{"formula": "RhRuS4", "sg": "P21/c", "case": "99Ru Mössbauer spectrum", "xc": "r2SCAN", "Ru IS vs. Ru metal [mm/s]": -0.45, "eQV_zz(Ru) [mm/s]": -0.30, "electric field gradient Vzz at Ru [×10²¹ V/m²]": -3.91, "Ru-site field-gradient asymmetry parameter": 0.24}
{"formula": "Ru₂CuSr₆O₁₂", "sg": "No. 12", "case": "99Ru Mössbauer effect", "xc": "r2SCAN", "Ru IS vs. Ru metal [mm/s]": 0.06, "eQV_zz(Ru) [mm/s]": 0.08, "electric field gradient Vzz at Ru [×10²¹ V/m²]": 1.02, "Ru-site field-gradient asymmetry parameter": 0.65}
{"formula": "GaIr₆Ru", "sg": "No. 123", "case": "99Ru Mössbauer effect", "xc": "r2SCAN", "Ru IS vs. Ru metal [mm/s]": -0.15, "eQV_zz(Ru) [mm/s]": -0.10, "electric field gradient Vzz at Ru [×10²¹ V/m²]": -1.30, "Ru-site field-gradient asymmetry parameter": 0.00}
{"formula": "RuNb₅Ti₂", "sg": "No. 55", "case": "99Ru Mössbauer effect", "xc": "r2SCAN", "Ru IS vs. Ru metal [mm/s]": 0.02, "eQV_zz(Ru) [mm/s]": -0.56, "electric field gradient Vzz at Ru [×10²¹ V/m²]": -7.23, "Ru-site field-gradient asymmetry parameter": 0.56}